Computed values

1. AlGaAg2O4 (P-3m1, no. 164): r²SCAN binding energy Eb of the Frohlich electron polaron 56 meV